## zhangpeishanite (BaFCl)
GGA-PBEsol results
lattice constant a: 4.359 Å
lattice constant c: 7.188 Å
density: 4.664 g/cm³
mean distance to the nearest neighbour: 2.815 Å
shortest distance from Cl to its first shell of neighbours: 3.175 Å
longest distance from Cl to its first shell of neighbours: 3.341 Å
experimental value: a = 4.38, c = 7.23 Å (E01 type, X-ray diffraction), density = 4.51 g/cm³ (tetragonal, 291 K)

## Sr$_{5}$IrPbGe in Fmmm
r²SCAN results
density: 5.64 g/cm³
cohesive energy: 3.41 eV/atom
states at Fermi level: 0.167 per eV per atom

## LaThSb$_{2}$ in R$\bar{3}$m
r2SCAN+rVV10 results
energy of formation: -1.33 eV per atom

## HfZrN$_{2}$ in P$\bar{6}$m2
GGA-PBEsol results
lowest optical phonon at the zone centre (negative if imaginary): 156.9 cm⁻¹
resistivity from phonons at 300 K (in the basal plane): 27.50 μΩ cm
electrons' mean free path at 300 K: 9.647 nm

## hcp Zn
GGA-PBEsol results
resistivity times mean free path, ρλ (along c): 7.317 10⁻¹⁶ Ω m²

## Rb$_{4}$ScCr$_{2}$F$_{12}$ in Cm
r2SCAN+U results
energy of formation: -3.30 eV per atom

## TiIrCoAl in P4mm
GGA-PBEsol results
remark: doubtful
spin polarisation near the Fermi level: 14.14 %

## KCuMnS$_{2}$ in I$\bar{4}$m2
GGA-PBE results
energy of formation: -0.77 eV per atom

## Ag$_{4}$SiSe$_{4}$ in P$\bar{4}$3m
r²SCAN results
density: 6.12 g/cm³
cohesive energy: 3.08 eV/atom
states at Fermi level: 0.167 per eV per atom

## GaSBr in Pnma
r2SCAN+rVV10 results
net moment: 0.00 μB per atom

## MnBe in Pm$\bar{3}$m, double counting: fixed, kelvin: 600
PBEsol+DMFT at 600 K with a fixed double counting, paramagnetic results
paramagnet's gap by DMFT: 0.0 eV
lasting local moment by DMFT: 2.3 μB
instantaneous local moment by DMFT: 2.75 μB

## RuNiSi4 in P4/mmm
GGA-PBEsol results
remark: without LO-TO splitting
top optical phonon: 394 cm⁻¹

## wurtzite GaN in P63mc
GW (G₀W₀@PBEsol) results
calculated band gap: 3.16 eV
experimental value: band gap = 3.4 eV (wurtzite, at Γ)

## Na$_{2}$TlBiSe$_{4}$ in R$\bar{3}$m
r²SCAN results
electronic permittivity: 9.24
lowest optical vibration: 31 cm⁻¹
highest vibration at Γ, with the longitudinal shift: 198 cm⁻¹
mean Born charge of Tl: 3.70 e
largest principal refractive index: 3.25

## Al2AsSb in P3m1, neutral Sb vacancy, 36-atom cell
GGA-PBEsol results
mean outward shift of the defect site's first shell of neighbours: -0.182 Å
largest shift of a host atom: 0.921 Å

## BSe in P6$_{3}$mc
r2SCAN+rVV10 results
energy of formation: -0.23 eV per atom